Q: What does r2SCAN+rVV10 give for a neutral V vacancy in VMoMn4 [F-43m] (24-atom cell)?
A: The density of states within about 0.4 eV of the Fermi energy is 1.278 states/eV per atom.

Task: estimate the r2SCAN with spin–orbit coupling result for C5H16Cl2O9P2Zn [No. 2].
Answer: SOC-induced valence-band spin splitting 0.00 meV, valence-band linear Rashba/Dresselhaus spin-splitting coefficient 0.00 eV Å, energy separation of the spin-split conduction bands 0.00 meV and spin-splitting coefficient αCB 0.00 eV Å

Task: estimate the DFT-r2SCAN result for Zn11IrZr [No. 12].
Answer: calculated band gap with SOC 0.00 eV

Task: estimate the TM result for Cr4TaSc [No. 216] (remark: doubtful: it includes the strain energy of another functional's geometry).
Answer: heat of formation 0.03 eV/atom

Task: estimate the DFT-r2SCAN result for AlAgZr6 [No. 139].
Answer: reflectance (λ = 450 nm) 52 %, reflectance (λ = 550 nm) 55 %, reflectance (λ = 633 nm) 61 % and reflectance (λ = 650 nm) 61 %

Task: estimate the DFT-r2SCAN result for Sn2GaFe3 [No. 191].
Answer: N(EF) 0.31 per eV per atom

Q: What does DFT-r2SCAN give for Ba2Pd4AgIn3 [P-4m2]?
A: The L* is 80, the a* coordinate in CIELAB color space is 3, the b* is 14 and the CIELAB chroma C* is 14.

Task: estimate the DFT-r2SCAN result for Ga7P3As4 [R3m].
Answer: direction-averaged hole mass mh (harmonic mean) 0.194 m_0

Task: estimate the DFT-r2SCAN result for AlRh3Fe2 [No. 65].
Answer: electric field gradient Vzz at Fe 1.35 ×10²¹ V/m², asymmetry parameter η of the Fe EFG tensor 0.88, electric field gradient Vzz at Al 0.36 ×10²¹ V/m², asymmetry parameter η of the Al EFG tensor 0.80, absolute value of eQV_zz/h at the aluminum nucleus 1.26 MHz and Al NQR frequency ν_NQR (highest line) 0.345 MHz

Task: estimate the r2SCAN+U result for K2Co(H2P2O7)2·2H2O [No. 2].
Answer: bulk modulus K 25 GPa

Q: What does DFT-r2SCAN give for AlBe3CuO5 [No. 160]?
A: The heat of formation is -2.69 eV/atom.

Q: What does r2SCAN+rVV10 with HSE06 band edges give for S on As's site in Ba2GeAs2 [P21/c] (site 4e at 0.24 0.6 0.66, in the growth that favours it most) (remark: further charges may be stable)?
A: The formation energy ΔEf with the Fermi level at the center of the bandgap is 1.23 eV.